DFT results

formula, space group, case, functional, result, experimental value
Nb2Se, "C2/m, No. 12", -, "r²SCAN, harmonic", upper edge divided by lower edge of the lowest-frequency gap in the r2SCAN phonon spectrum (set to 1 without a gap) 1; r2SCAN zero-point vibrational energy 31.9 meV/atom; harmonic vibrational entropy at 298 K from r2SCAN 95.4 J/(mol K), -
Ag2SiP2, I-42d, element: Ag, "r²SCAN, harmonic", upper edge divided by lower edge of the lowest-frequency gap in the r2SCAN phonon spectrum (set to 1 without a gap) 1.25; r2SCAN zero-point vibrational energy 40.8 meV/atom; harmonic vibrational entropy at 298 K from r2SCAN 165.5 J/(mol K); Ag phonon band center from r2SCAN 78 1/cm; ⟨F⟩_Ag (r²SCAN) 53 N/m; RMS displacement of Ag along one axis at 0 K (r2SCAN) 0.0506 Å, -
B20 ruthenium monosilicide (RuSi), -, -, "r²SCAN, harmonic", upper edge divided by lower edge of the lowest-frequency gap in the r2SCAN phonon spectrum (set to 1 without a gap) 1.04; r2SCAN zero-point vibrational energy 50.4 meV/atom; harmonic vibrational entropy at 298 K from r2SCAN 44.6 J/(mol K), -
CrO2 (chromium dioxide), "Pbcn, No. 60", -, "r²SCAN, harmonic", upper edge divided by lower edge of the lowest-frequency gap in the r2SCAN phonon spectrum (set to 1 without a gap) 1; r2SCAN zero-point vibrational energy 75.7 meV/atom; harmonic vibrational entropy at 298 K from r2SCAN 41.7 J/(mol K), CrO2 (P42/mnm): standard entropy 51 J/(mol K) (298 K)
double perovskite Sr2ScNbO6, "P21/c, No. 14", -, "r²SCAN, harmonic", upper edge divided by lower edge of the lowest-frequency gap in the r2SCAN phonon spectrum (set to 1 without a gap) 1.08; r2SCAN zero-point vibrational energy 58.5 meV/atom; harmonic vibrational entropy at 298 K from r2SCAN 222 J/(mol K), -
BeH2 (beryllium hydride), "P42/mnm, No. 136", -, "r²SCAN, harmonic", upper edge divided by lower edge of the lowest-frequency gap in the r2SCAN phonon spectrum (set to 1 without a gap) 1; r2SCAN zero-point vibrational energy 169.4 meV/atom; harmonic vibrational entropy at 298 K from r2SCAN 20.1 J/(mol K), BeH2 (phase not stated): standard entropy 4.2 cal/(mol K) (298 K)
La2Ni3Rh, "R-3m, No. 166", -, "r²SCAN, harmonic", upper edge divided by lower edge of the lowest-frequency gap in the r2SCAN phonon spectrum (set to 1 without a gap) 1; r2SCAN zero-point vibrational energy 23.8 meV/atom; harmonic vibrational entropy at 298 K from r2SCAN 238.8 J/(mol K), -
GaSi2Sb, I-42d, element: Si, "r²SCAN+rVV10, harmonic", upper edge divided by lower edge of the lowest-frequency gap in the r2SCAN phonon spectrum (set to 1 without a gap) 1.52; r2SCAN zero-point vibrational energy 42.5 meV/atom; harmonic vibrational entropy at 298 K from r2SCAN 114.8 J/(mol K); Si phonon band center from r2SCAN 307 1/cm; ⟨F⟩_Si (r²SCAN) 170 N/m; RMS displacement of Si along one axis at 0 K (r2SCAN) 0.0504 Å, -
Be2GaPN4, "I-42m, No. 121", -, "r²SCAN, harmonic", upper edge divided by lower edge of the lowest-frequency gap in the r2SCAN phonon spectrum (set to 1 without a gap) 1.09; r2SCAN zero-point vibrational energy 110.6 meV/atom; harmonic vibrational entropy at 298 K from r2SCAN 70.4 J/(mol K), -
Li2Tl, "Cmcm, No. 63", -, "r²SCAN, harmonic", upper edge divided by lower edge of the lowest-frequency gap in the r2SCAN phonon spectrum (set to 1 without a gap) 1.32; r2SCAN zero-point vibrational energy 36.4 meV/atom; harmonic vibrational entropy at 298 K from r2SCAN 103.2 J/(mol K), -
ZnBe3Te4, P63mc, -, "r²SCAN, harmonic", upper edge divided by lower edge of the lowest-frequency gap in the r2SCAN phonon spectrum (set to 1 without a gap) 1.19; r2SCAN zero-point vibrational energy 44.0 meV/atom; harmonic vibrational entropy at 298 K from r2SCAN 239.2 J/(mol K), -
CaMgPt, "Pnma, No. 62", -, "r²SCAN, harmonic", upper edge divided by lower edge of the lowest-frequency gap in the r2SCAN phonon spectrum (set to 1 without a gap) 1.35; r2SCAN zero-point vibrational energy 29.3 meV/atom; harmonic vibrational entropy at 298 K from r2SCAN 107.7 J/(mol K), -